DFT (PBEsol) predicts that orthorhombic V3Mo2Sn [Cmmm] has a unit cell volume of 177.8 Å³, a number of formula units Z of 2 and a volume per atom of 14.82 Å³.
PET-OMat-S (machine-learned potential) predicts that orthorhombic Cs2MgAsI [Ima2] has a unit cell volume (20 atoms) of 930.4 Å³ and a volume per atom of 46.52 Å³.
r²SCAN+rVV10 predicts that triclinic Bi2PN [P1] has a unit cell volume (Z = 20) of 2038 Å³.
DFT-LDA gives monoclinic PbSn2HgS4 [P2/m] a unit cell volume (Z = 1) of 182.6 Å³.
PET-MAD-S 1.6 (machine-learned potential) predicts that orthorhombic Ta2ZrAsP2 [Amm2] has a unit cell volume (12 atoms) of 206.1 Å³.
DFT (PBEsol) predicts that FePtNi4 [C2/m] has a cell volume of 136.7 Å³, a number of formula units Z of 2 and a volume per atom of 11.39 Å³.
SevenNet-0 (machine-learned potential) predicts that hexagonal Ba3B2Ti3O12 [P-62m] has a unit-cell volume (20 atoms) of 263.7 Å³ and a volume per atom of 13.18 Å³.
PBE+D3(BJ) predicts that tetragonal LaOBiS2 has a volume of the unit cell (Z = 2) of 224.6 Å³.
r2SCAN meta-GGA gives VRh [P4/mmm] a conventional cell volume of 26.90 Å³ and a number of formula units Z of 1.
r2SCAN meta-GGA predicts that hexagonal CaNi3Ga2 [P6/mmm] has a cell volume V (18 atoms) of 266.4 Å³.
PBE+D3(BJ) gives monoclinic HfTiN2Cl2 [P21/m] a conventional cell volume of 214.7 Å³ and a number of formula units Z of 2.
r2SCAN meta-GGA gives hexagonal CaAl2As2 [P63/mmc] a unit-cell volume (10 atoms) of 232.6 Å³.
r²SCAN+U gives cubic Ba2MnUO6 [Fm-3m] a volume of the unit cell (40 atoms) of 610.4 Å³.
DFT (PBE) gives orthorhombic CsNiCrF6 [Imma] a unit cell volume (Z = 4) of 564.5 Å³ and a volume per atom of 15.68 Å³.
DFT (PBEsol) gives rhombohedral ordered Ge0.25Si0.75 [R3m] a unit cell volume (hexagonal axes) of 991.1 Å³, a number of atoms in the cell of 48 and a volume per atom of 20.65 Å³.
HSEsol gives orthorhombic Sr2IrPtIn4 [Amm2] a cell volume of 377.6 Å³ and a number of formula units Z of 2.